Computed values

r²SCAN+rVV10 predicts that AlSbAs2 [Pnma] has a dn_avg/dP of 58.65 10⁻³ per GPa, a largest stress-optical coefficient of 125.76 per TPa, a maximum acousto-optic figure of merit M_2 for longitudinal waves of 954.00 10⁻¹⁵ s³/kg and a maximum Brillouin figure of merit n⁷p²/(ρv) of 50704.7 10⁻⁹ m² s/kg.
r²SCAN+rVV10 predicts that ZnIn2SnO6 [R3] has a dn_avg/dP of -3.86 10⁻³ per GPa, a largest stress-optical coefficient of 4.31 per TPa, a maximum acousto-optic figure of merit M_2 for longitudinal waves of 3.25 10⁻¹⁵ s³/kg and a maximum Brillouin figure of merit n⁷p²/(ρv) of 114.8 10⁻⁹ m² s/kg.
r²SCAN+rVV10 predicts that CsGeH3 [R3m] has a dn_avg/dP of 94.24 10⁻³ per GPa, a largest stress-optical coefficient of 21.3 per TPa, a maximum acousto-optic figure of merit M_2 for longitudinal waves of 205.73 10⁻¹⁵ s³/kg and a maximum Brillouin figure of merit n⁷p²/(ρv) of 1704.1 10⁻⁹ m² s/kg.